DFT results

compound; space group; functional; result
SrSc2S4; I422, no. 97; DFT (PBEsol); "cell volume 349.4 Å³; number of formula units Z 2"
CaAuZn; Pnma, no. 62; BEEF-vdW; "unit-cell volume 271.3 Å³; number of atoms in the cell 12"
Ga4Al3Sb3As4; Imm2, no. 44; SevenNet-0 (machine-learned potential); "unit cell volume 733.6 Å³; number of atoms in the cell 28; volume per atom 26.20 Å³"
Mg2NiH4; C2/c; DFT (r2SCAN); unit-cell volume (56 atoms) 533.1 Å³
In4Ga2PAs5; C2, no. 5; DFT (PBE); "cell volume V 656.0 Å³; number of formula units Z 2"
Cd3Se2Te; P3m1, no. 156; bond-order (force field); unit cell volume (6 atoms) 177.3 Å³
TiPtPb; F-43m, no. 216; DFT (r2SCAN); "volume of the conventional unit cell 249.4 Å³; number of atoms in the cell 12; volume per atom 20.78 Å³"
Sc4AsP2Te; Cmmm, no. 65; DFT (PBEsol); unit cell volume (16 atoms) 320.8 Å³
La2GdPb9; P-3m1; HISS; "cell volume V 354.7 Å³; number of atoms in the cell 12"
KBiSSe; R3m, no. 160; r2SCAN+D3(BJ); "cell volume (hexagonal axes, 12 atoms) 338.9 Å³; volume per atom 28.24 Å³"
LaRh2Si2; I4/mmm, no. 139; DFT (r2SCAN); "volume of the unit cell 176.2 Å³; number of formula units Z 2"
BeHg2Te3; Cmc21; DFT (PBEsol); "unit-cell volume 707.9 Å³; number of atoms in the cell 24"
W2ReCN2; P4/mmm, no. 123; DFT (r2SCAN); "cell volume 69.42 Å³; number of formula units Z 1; volume per atom 11.57 Å³"
Sr3Pd6Al2; Im-3m, no. 229; DFT (r2SCAN); "conventional cell volume 923.6 Å³; number of atoms in the cell 44"
Fe6Co3SiGe2; C2/m; hybrid DFT (HSE06); "volume of the unit cell 302.9 Å³; number of atoms in the cell 24"
NbZrTi2N4; P4/mmm, no. 123; PET-OMat-S (machine-learned potential); "volume of the conventional unit cell (Z = 1) 85.84 Å³; volume per atom 10.73 Å³"
palladium trifluoride (PdF3); R-3c, no. 167; MACE-MPA-0 (machine-learned potential); "unit cell volume (hexagonal axes) 350.5 Å³; number of formula units Z 6"
PaIr3B2; P6/mmm, no. 191; DFT (r2SCAN); "unit cell volume (Z = 1) 85.20 Å³; volume per atom 14.20 Å³"
TiIr2Ga; I4/mmm, no. 139; PET-OMat-S (machine-learned potential); "unit cell volume (Z = 2) 117.0 Å³; volume per atom 14.62 Å³"
VRuCo2; P4/mmm, no. 123; MACE-MPA-0 (machine-learned potential); "unit-cell volume (4 atoms) 47.69 Å³; volume per atom 11.92 Å³"
In2AlGaSe4; P1, no. 1; PET-OMat-S (machine-learned potential); "cell volume V 234.9 Å³; number of formula units Z 1"
Sc3Y2InAl3N9; P31m, no. 157; PET-OMAD-S (machine-learned potential); "volume of the conventional unit cell (Z = 1) 198.2 Å³; volume per atom 11.01 Å³"
Ag2CuAl; P2/m, no. 10; PET-MAD-S 1.6 (machine-learned potential); "unit cell volume 121.3 Å³; number of formula units Z 2"
Nb2ReSe4Te2; P3m1; rev-vdW-DF2; "unit cell volume 211.2 Å³; number of atoms in the cell 9"
Hf3SiO8; Cmmm, no. 65; MACE-MPA-0 (machine-learned potential); "unit cell volume 274.5 Å³; number of formula units Z 2"
manganese(III) metaphosphate (MnP3O9); Cc, no. 9; r2SCAN+U; "conventional cell volume 723.8 Å³; number of atoms in the cell 52"
hcp rhenium; -; DFT (r2SCAN); volume of the conventional unit cell (2 atoms) 29.40 Å³
Fr2KScBr6; Fm-3m, no. 225; r2SCAN+rVV10; "volume of the conventional unit cell (40 atoms) 1485 Å³; volume per atom 37.13 Å³"
Sr2IrRhIn4; Amm2, no. 38; DFT (r2SCAN); "unit cell volume 387.3 Å³; number of atoms in the cell 16; volume per atom 24.20 Å³"
HfTi3O8; P2/m; SevenNet-0+D3(BJ) (machine-learned potential); "unit cell volume 132.1 Å³; number of atoms in the cell 12; volume per atom 11.01 Å³"
Ba2MnSnO6; P-3m1, no. 164; MACE-MPA-0 (machine-learned potential); "cell volume V (10 atoms) 156.9 Å³; volume per atom 15.69 Å³"
Sc3InGa2N6; Cm, no. 8; PET-OMat-S (machine-learned potential); "unit-cell volume 269.6 Å³; number of formula units Z 2"